DFT results

* Ta2SiC (space group P63/mmc): r²SCAN computed band gap with spin-orbit coupling 0.00 eV
* Sc2Ba2O5 (space group Pbam), chlorine in an interstitial position: r²SCAN (remark: with one O atom pushed out of its site, may include the filling of a band, with the framework broken) binding energy of one added Cl atom -0.39 eV
* YPSe2S2 (space group P-1): r2SCAN+rVV10 electron effective mass 1.00 m_e
* K2LiSnF6 (space group R-3m): r2SCAN with spin–orbit coupling valence spin splitting 0.00 meV, valence spin splitting coefficient α 0.00 eV Å, conduction spin splitting 0.00 meV, conduction spin splitting coefficient α 0.00 eV Å
* In3Al3Ga4P4Sb6 (space group Cm): r²SCAN volume 27.1 Å³/atom
* AlSr2O4 (space group I4/mmm): r²SCAN states at the Fermi level per eV per atom of its element (Sr 4d) 0.041, states at the Fermi level per eV per atom of its element (Al 3p) 0.004, states at the Fermi level per eV per atom of its element (O 2p) 0.53
* ZnCaBaS3 (space group Cmcm): HSE06 computed least direct gap 3.29 eV, computed band gap with spin-orbit coupling 3.11 eV
* SnZnCu6 (space group P-6m2): r²SCAN mean Bader basin volume (Cu) 12.4 Å³, mean Bader basin volume (Zn) 12.6 Å³, mean Bader basin volume (Sn) 16.9 Å³
* V2Eu2O7 (space group C2/m): r²SCAN magnetic moment 1.27 μB/atom
* Co8Hf3Mg (space group P3m1): r²SCAN mean Bader charge (Mg) 1.57 e, mean Bader charge (Hf) 1.41 e, mean Bader charge (Co) -0.73 e
* Zn2CdMgSe4 (space group I-42m), cadmium-on-zinc antisite defect, under the most favorable growth conditions for the defect: r2SCAN+rVV10 with HSE06 band edges formation energy with Fermi level in mid gap -0.01 eV
* RhIrPb2N2 (space group Pmmm): HSE06 formation energy 0.50 eV/atom